DFT results

| formula | symmetry | functional | result |
|---|---|---|---|
| Be<sub>3</sub>N<sub>2</sub> (beryllium nitride) | No. 224 | DFT-r2SCAN | unit cell volume 66.50 Å³; number of formula units Z 2; volume per atom 6.650 Å³ |
| Zn(OH)Cl | No. 4 | DFT-r2SCAN | unit cell volume 251.4 Å³; number of formula units Z 4 |
| Hf<sub>3</sub>C<sub>2</sub>P | No. 164 | SevenNet-0 (machine-learned potential) | unit cell volume 85.53 Å³; number of atoms in the cell 6 |
| Tl<sub>3</sub>VSe<sub>2</sub>S<sub>2</sub> | No. 42 | DFT-HSE06 | unit cell volume 933.9 Å³; number of atoms in the cell 32 |
| B4Te3SeS4 | P1 | PET-MAD-S 1.6+D3(BJ) (machine-learned potential) | unit cell volume 310.1 Å³; number of formula units Z 1 |
| KLiZnS2 | I-4m2 | DFT-PBEsol | unit cell volume (Z = 2) 199.7 Å³ |
| SnGeSeTe | No. 6 | r2SCAN+rVV10 | unit cell volume (8 atoms) 224.2 Å³ |
| RbPt<sub>2</sub>B | No. 123 | DFT-PBEsol | unit cell volume 91.92 Å³; number of formula units Z 1 |